Computed values

1. Sr2SnSb2 in Cmc21: HSEsol calculated E_gap 0.35 eV
2. MgYPd2 in Fm-3m: r2SCAN calculated E_gap 0.00 eV
3. Zn2RuGa3 in R-3m: WC calculated E_gap 0.00 eV
4. SrIrF6 in P-1: HSE06 calculated E_gap 2.14 eV
5. Ga2GeTe in Pmn21: HSE06 calculated E_gap 0.40 eV
6. Cu2SiSeS3 in P1: HSE06 calculated E_gap 0.00 eV
7. RbCsMgBr3Cl in Imm2: HSE06 calculated E_gap 5.22 eV
8. MgCoP2O7 in P-1: HSE06 calculated E_gap 4.94 eV
9. SnGeSe2 in P21/c, ultrathin sheet, N = 2 layers: HSE06 calculated E_gap 1.61 eV
10. Al2O3 in C2/m, lattice parameters set to Ga2O3 values: r²SCANh calculated E_gap 5.44 eV [measured: unstrained Al2O3 (θ, C2/m): band gap = 7.4 eV]
11. CaCrO3 in Pnma: HSE06 calculated E_gap 2.06 eV
12. CdHg3S4 in P-43m, on the lattice of MgHg3S4: HSE06 calculated E_gap 0.84 eV